With DFT (r2SCAN), we obtain for Heusler YPd₂In an unscreened plasma energy ħω_pl of 5.9 eV, a Fermi-surface rms of the electron group velocity of 0.73 ×10⁶ m/s, an electron–phonon coupling-weighted log-average phonon energy ħω_log of 7.1 meV, an Allen–Dynes root-mean-square phonon frequency ω_2 of 9.4 meV, an electron-phonon coupling constant λ times mean square phonon energy of 55 meV² and a median phonon energy weighted by α²F(ω)/ω of 6.9 meV.
With DFT (r2SCAN), we obtain for orthorhombic PdAg₄Au₂ (No. 65) a palladium 4d density of states at the Fermi energy per eV per palladium atom of 0.28, a silver 4d density of states at the Fermi energy per eV per silver atom of 0.045 and a gold 5d density of states at the Fermi energy per eV per gold atom of 0.085.